ScFe6Sn6 [P6/mmm]; DFT-PBE; total magnetic moment per formula unit 0.00 μB
Mn₂Ni₃As₃ [P6₃/mcm, #193]; DFT-r2SCAN; total spin moment 8.0 μB/formula unit
Hf2CuSi2PSe [P4/nmm]; r²SCAN+rVV10; total spin moment per formula unit 0.00 μB
K₅AgS₂ [I4/mcm, #140]; DFT-r2SCAN; magnetic moment 0.00 μB per formula unit
Mo₅CoPd₃Pt [Pmm2, #25]; DFT-r2SCAN (remark: another spin order may be lower); magnetic moment 1.52 μB per formula unit
CsY3S4 [R-3m]; r²SCAN+rVV10; net magnetisation 0.00 μB per formula unit
IrCo₂CuAl₂ [P4̄m2, #115]; DFT-PBE (remark: another spin order may be lower); magnetic moment 3.35 μB per formula unit
margarite (CaAl₄Si₂O₁₀(OH)₂); DFT-r2SCAN; magnetic moment 0.00 μB per formula unit
SrMg₃Ge [I4mm, #107]; DFT-r2SCAN; net magnetic moment 0.00 μB/formula unit
Na₂Ta₃S₆ [R32, #155]; DFT-r2SCAN; net magnetic moment 0.00 μB/formula unit
TiSnVS₆ [P3̄1c, #163]; r²SCAN+rVV10 (remark: another spin order may be lower); total spin moment 1.01 μB/formula unit
TlCu(BF₄)F₂ [P2₁/m, #11]; DFT-r2SCAN; net moment 0.00 μB/formula unit
perovskite NaSbO3 [Pnma]; DFT-r2SCAN; magnetic moment 0.00 μB per formula unit
Sr2FeTiO6 [P4/mbm]; DFT-r2SCAN; net magnetisation 3.91 μB per formula unit
Zr3Zn [Pm-3n]; DFT-r2SCAN; net magnetisation 0.00 μB per formula unit
NaCrSi₂O₆ [C2/c, #15]; HSE06+D3; total spin moment 3.0 μB per formula unit
NaAgNpCl₆ [P3̄1c, #163]; r²SCAN+U; net magnetic moment 3.00 μB/formula unit
CaBi₂SiO₆ [P2₁/c, #14]; DFT-r2SCAN; magnetic moment 0.00 μB/formula unit
BaLaPd₂ [Pbcm, #57]; DFT-r2SCAN; total spin moment 0.00 μB per formula unit
defect chalcopyrite zinc indium telluride; rev-vdW-DF2; net magnetic moment per f.u. 0.00 μB
LiFeSb [P4/nmm]; DFT-r2SCAN (remark: another spin order may be lower); net magnetisation 2.78 μB per formula unit
La₅Ti₅O₁₇ [Pnnm, #58]; r²SCAN+U; magnetic moment per formula unit 1.00 μB
Sm₂MgHfO₆ [P2₁/c, #14]; DFT-r2SCAN (remark: 4f moments left out); total spin moment 0.00 μB per formula unit
Pb₂ThO₄ [I4/mmm, #139]; r²SCAN+rVV10; total magnetic moment 0.00 μB per formula unit
Mn₃Ni₁₂Sb [Im3̄m, #229]; DFT-r2SCAN; total magnetic moment 17.61 μB/formula unit
PrCrTeO₆ [P3̄1c, #163]; r²SCAN+rVV10 (remark: 4f moments left out); total magnetic moment per formula unit 0.00 μB
Tl₈Si₃Te₄Se₆ [C2, #5]; r²SCAN+rVV10; magnetic moment per formula unit 0.00 μB
indium(II) sulfide (InS) [Pnnm, #58]; DFT-HSE06; net magnetic moment 0.00 μB per formula unit
La₂PdAu [Pmma, #51]; DFT-r2SCAN; magnetic moment per formula unit 0.00 μB
Zn2MoSiN4 [R3m]; DFT-r2SCAN; magnetic moment 0.00 μB per formula unit
Hf₂Au₄ZnIn [P4/mmm, #123]; DFT-r2SCAN; total spin moment per formula unit 0.00 μB
Na₂CdGeO₄ [I4̄2m, #121]; DFT-r2SCAN; magnetic moment 0.00 μB/formula unit